Within PET-MAD-S 1.6 (machine-learned potential), AgAsS2 in R-3 is found to have a unit cell volume (hexagonal axes, Z = 18) of 1604 Å³. LaCo₂Pt₂Si in Cmmm was studied in MACE-MPA-0 (machine-learned potential), where its unit cell volume equals 196.1 Å³ and its number of atoms in the cell equals 12. Ca₂NiAuIn₄ in Amm2 was studied in DFT-HSE06, where its unit cell volume equals 364.2 Å³, its number of atoms in the cell equals 16 and its volume per atom equals 22.77 Å³. CdHgZn₂Te₄ in Amm2 was studied in DFT-PBEsol, where its unit cell volume equals 495.5 Å³ and its number of formula units Z equals 2. Ta₃SnPb₂Se₆ in P-62m was studied in PET-MAD-S 1.6 (machine-learned potential), where its unit cell volume equals 293.8 Å³ and its number of atoms in the cell equals 12. MnRh₇ in Fm-3m was studied in DFT-r2SCAN, where its unit cell volume (32 atoms) equals 439.4 Å³. Na₁₃Hg₅ in P-3m1 was studied in DFT-PBE, where its unit cell volume equals 514.4 Å³ and its number of formula units Z equals 1. K2BaPo2 in P-3m1 was studied in DFT-r2SCAN, where its unit cell volume equals 467.3 Å³ and its number of atoms in the cell equals 10. Within DFT-r2SCAN, CaZrP in P4/nmm is found to have a unit cell volume (6 atoms) of 132.5 Å³. Within PET-OMat-S (machine-learned potential), SrBiO₂Cl in Cmcm is found to have a unit cell volume (20 atoms) of 419.4 Å³. Ga2MoO6 in P42/mnm was studied in r²SCAN+rVV10, where its unit cell volume equals 184.3 Å³, its number of formula units Z equals 2 and its volume per atom equals 10.24 Å³. Within DFT (LDA), HfZrC in P3m1 is found to have a unit cell volume of 48.17 Å³ and a number of formula units Z of 1. Within DFT-r2SCAN, CaCdAg₄S₄ in C2/m is found to have a unit cell volume of 407.1 Å³, a number of formula units Z of 2 and a volume per atom of 20.35 Å³. NaK₃ZrSe₄ in P-43m was studied in PET-OMat-S+D3(BJ) (machine-learned potential), where its unit cell volume (Z = 1) equals 463.0 Å³ and its volume per atom equals 51.45 Å³. ZrNb₃ in Fm-3m was studied in MACE-MPA-0 (machine-learned potential), where its unit cell volume equals 311.0 Å³ and its number of atoms in the cell equals 16. Within mBEEF, Mg₃HfPd₄ in P4/mmm is found to have a unit cell volume (8 atoms) of 130.0 Å³ and a volume per atom of 16.25 Å³. InGaPBi in P3m1 was studied in DFT-r2SCAN, where its unit cell volume (Z = 1) equals 114.5 Å³. Within DFT (LDA), B₂PSb in P-4m2 is found to have a unit cell volume of 56.67 Å³ and a number of formula units Z of 1. Within PBE+D3(BJ), antimony telluride in R-3m is found to have a unit cell volume (hexagonal axes, 15 atoms) of 472.4 Å³ and a volume per atom of 31.50 Å³. Within DFT-r2SCAN, Rb₂OsTaO₆ in Fm-3m is found to have a unit cell volume of 506.8 Å³ and a number of formula units Z of 4. PtPdGe₂ in P2₁ was studied in DFT-PBE, where its unit cell volume equals 133.3 Å³, its number of formula units Z equals 2 and its volume per atom equals 16.66 Å³. D022 vanadium trialuminide in I4/mmm was studied in PET-OMat-S (machine-learned potential), where its unit cell volume equals 117.7 Å³, its number of atoms in the cell equals 8 and its volume per atom equals 14.72 Å³. La₂Cu₃Zn₂ in Cmcm was studied in r²SCAN+rVV10, where its unit cell volume equals 545.7 Å³ and its number of formula units Z equals 4. TiNbMo₂O₁₀ in P4mm was studied in DFT-PBE, where its unit cell volume equals 202.0 Å³, its number of formula units Z equals 1 and its volume per atom equals 14.43 Å³. Within DFT-PBE, InAl₃P₄ in P3m1 is found to have a unit cell volume of 177.4 Å³ and a number of formula units Z of 1. BaGd₂ZnO₅ in Pnma was studied in HSE06+D3, where its unit cell volume (Z = 4) equals 498.2 Å³. Hf₂ZnGeSb₂ in P-4m2 was studied in DFT-r2SCAN, where its unit cell volume equals 126.0 Å³ and its number of atoms in the cell equals 6. Within DFT-PBEsol, B₃BiAsSb in P3m1 is found to have a unit cell volume of 103.4 Å³, a number of atoms in the cell of 6 and a volume per atom of 17.23 Å³. Within r²SCAN+rVV10, Ca₂LaN₂ in P-3m1 is found to have a unit cell volume of 109.8 Å³ and a number of atoms in the cell of 5. ScNbOSe₃ in C2/m was studied in r²SCAN+rVV10, where its unit cell volume (24 atoms) equals 439.7 Å³. bismuth oxysulfide in Pnnm was studied in PET-MAD-S 1.6 (machine-learned potential), where its unit cell volume (Z = 2) equals 179.2 Å³. Within DFT-r2SCAN, Rb₂Li₂ZrO₄ in C2/m is found to have a unit cell volume (Z = 2) of 249.5 Å³.